rev-vdW-DF2 run on Mo1 Ni1 Ti2 (space group P4/mmm, No. 123) finished: cell volume (Z = 1) = 58.02 Å³
DFT (r2SCAN) run on Ag1 O6 Sr2 Ta1 (space group P2₁/m, No. 11) finished: cell volume (20 atoms) = 276.0 Å³
DFT (r2SCAN) run on Ge1 Hf1 Ni1 (space group P6₃mc, No. 186) finished: cell volume (6 atoms) = 93.00 Å³, volume per atom = 15.50 Å³
DFT (r2SCAN) run on Ni1 Pt1 Si1 Sn1 Y1 (space group P4/nmm, No. 129) finished: cell volume = 180.8 Å³, number of formula units Z = 2
DFT (LDA) run on Ba1 Ca1 Li2 Sb2 (space group P3̄m1, No. 164) finished: cell volume = 155.2 Å³, number of formula units Z = 1, volume per atom = 25.87 Å³
DFT (PBEsol) run on N4 Nb1 V3 (space group Pm3̄m, No. 221) finished: cell volume (Z = 1) = 72.54 Å³
MACE-MPA-0 (machine-learned potential) run on C8 Li2 Pd3 S1 (space group R3̄m, No. 166) (remark: doubtful: it relaxed to a cell whose proportions differ from the given one's by over 8%) finished: cell volume (hexagonal axes, 42 atoms) = 640.2 Å³
rev-vdW-DF2 run on Mn1 Te2 (space group Cmce, No. 64) finished: cell volume = 307.5 Å³, number of atoms in the cell = 12
PET-OMat-S (machine-learned potential) run on As2 Hf1 Ni1 Sr1 (space group I4̄m2, No. 119) finished: cell volume = 219.0 Å³, number of atoms in the cell = 10
DFT (PBEsol) run on O1 S1 Zn2 (space group Cm, No. 8) finished: cell volume (24 atoms) = 363.3 Å³, volume per atom = 15.14 Å³
MACE-MPA-0 (machine-learned potential) run on Al5 Ti1 (space group P6̄2m, No. 189) finished: cell volume = 97.47 Å³, number of formula units Z = 1
DFT (r2SCAN) run on Ru(CN)2 (space group P-31m) finished: cell volume = 195.2 Å³, number of atoms in the cell = 15
DFT (PBEsol) run on Li2 Sc1 Se4 Y1 (space group P2/m, No. 10) finished: cell volume (8 atoms) = 168.7 Å³
r2SCAN+rVV10 run on Br1 Lu1 Te1 (space group Pmmn, No. 59) finished: cell volume = 197.1 Å³, number of atoms in the cell = 6
r2SCAN+D4 run on wurtzite GaN (space group P63mc) finished: cell volume = 45.03 Å³, number of formula units Z = 2, volume per atom = 11.26 Å³
DFT (PBEsol) run on Sc3Pd2Ni (space group P4/mmm) finished: cell volume (Z = 1) = 100.2 Å³
DFT (r2SCAN) run on Co2Zn2N (space group P4/mmm) finished: cell volume (Z = 1) = 55.30 Å³
PET-OMat-S (machine-learned potential) run on Au1 Ga1 La1 (space group Imm2, No. 44) finished: cell volume = 282.9 Å³, number of formula units Z = 4
DFT (r2SCAN) run on Cr1 Fe1 S3 (space group R3c, No. 161) finished: cell volume (hexagonal axes, 30 atoms) = 509.7 Å³
DFT (r2SCAN) run on BaSrZr2O6 (space group I-42m) finished: cell volume = 287.8 Å³, number of formula units Z = 2, volume per atom = 14.39 Å³
DFT (r2SCAN) run on Na3 Sc2 Se6 U1 (space group C2/m, No. 12) finished: cell volume = 587.0 Å³, number of formula units Z = 2, volume per atom = 24.46 Å³
rev-vdW-DF2 run on GeBiSb3Te7 (space group P3m1) finished: cell volume (Z = 1) = 384.9 Å³
hybrid DFT (HSE06) run on alpha-MnO₂ finished: cell volume (24 atoms) = 265.9 Å³
PET-MAD-S 1.6 (machine-learned potential) run on TeO2 (space group Fdd2) finished: cell volume (Z = 8) = 380.8 Å³
DFT (r2SCAN) run on Al4 Ga1 In1 P6 (space group P3m1, No. 156) finished: cell volume = 256.5 Å³, number of atoms in the cell = 12, volume per atom = 21.38 Å³
r2SCAN+U run on CsFe(SO4)2 (space group P-3m1) finished: cell volume = 196.3 Å³, number of formula units Z = 1, volume per atom = 16.36 Å³
DFT (r2SCAN) run on Fe1 N1 O1 (space group I4/mmm, No. 139) finished: cell volume (Z = 4) = 126.6 Å³
r2SCAN+U run on Ca1 Co1 O4 Sn1 (space group Imma, No. 74) finished: cell volume = 369.3 Å³, number of formula units Z = 4, volume per atom = 13.19 Å³
DFT (PBEsol) run on AlCu (space group P3m1) finished: cell volume (Z = 2) = 53.94 Å³
DFT (r2SCAN) run on Al4 O7 Zn1 (space group C2/c, No. 15) finished: cell volume = 544.8 Å³, number of atoms in the cell = 48
MACE-MPA-0 (machine-learned potential) run on Ge1 Si1 Ti1 Zr1 (space group Pmmm, No. 47) finished: cell volume = 68.98 Å³, number of atoms in the cell = 4
r2SCAN+D4 run on Cl1 Ga1 O1 (space group Pmmn, No. 59) finished: cell volume (6 atoms) = 95.77 Å³